Computed values

CaAu2In (P63/mmc), (10-10) surface, 8.1 Å film | DFT-PBEsol (remark: doubtful) | average DOS within approximately ±0.2 eV of the Fermi level: 0.522 states/eV per atom
cubic Fe2NbMg (Fm-3m) | DFT-PBEsol | average DOS within approximately ±0.2 eV of the Fermi level: 1.024 states/eV per atom | Fermi velocity averaged over the Fermi surface: 2.327 10⁵ m/s | electron spin polarization in an energy window around E_F: -60.73 % | largest local magnetic moment (spin contribution): 0.466 μ_B
hexagonal Mg6FeGe2 (P-62m) | DFT-PBEsol | average DOS within approximately ±0.2 eV of the Fermi level: 0.375 states/eV per atom | electron spin polarization in an energy window around E_F: -16.34 % | largest local magnetic moment (spin contribution): 1.925 μ_B
(101) tetragonal Ga2PdSc3 surface (P4/mmm), 12.6 Å thick | MS0 | average DOS within approximately ±0.2 eV of the Fermi level: 0.604 states/eV per atom
Ag5Sn (R32) | rVV10 | average DOS within approximately ±0.2 eV of the Fermi level: 0.276 states/eV per atom
Ru3NbTi2, thin (110)-oriented layer, ~9 Å slab cut parallel to the {110} planes of the cubic parent structure | DFT-r2SCAN | average DOS within approximately ±0.2 eV of the Fermi level: 0.608 states/eV per atom
tetragonal CrCo2S4 (I-42m) | rev-vdW-DF2 | average DOS within approximately ±0.2 eV of the Fermi level: 0.805 states/eV per atom | electron spin polarization in an energy window around E_F: 32.16 % | largest local magnetic moment (spin contribution): 0.638 μ_B
V2B3 (Cmcm), +2% biaxial strain in the (001) plane | DFT-r2SCAN | average DOS within approximately ±0.2 eV of the Fermi level: 0.398 states/eV per atom | ΔE vs. the undeformed cell: 13.65 meV/atom | direction-averaged in-plane stress σ_ip (positive for tension): 12.70 GPa